Calculated properties

Within Boltzmann equation in PET-MAD, on a structure that the potential relaxed and DFT didn't, ZnGeN2 in Pmc21 (temperature: 300) is found to have a mean lattice thermal conductivity at 300 K by the Boltzmann equation in a learned potential of 75.69 W/(m K), a lattice thermal conductivity in its best direction at 300 K by the Boltzmann equation in a learned potential of 83.15 W/(m K), a lattice thermal conductivity in its worst direction at 300 K by the Boltzmann equation in a learned potential of 67.31 W/(m K), a ratio of the best direction's lattice thermal conductivity to the worst's at 300 K by the Boltzmann equation in a learned potential of 1.24, a mean lattice thermal conductivity with one isotope of each element at 300 K by the Boltzmann equation in a learned potential of 84.85 W/(m K) and a mean width of the phonons, as a share of their frequency, at 300 K by the Boltzmann equation in a learned potential of 0.58 %.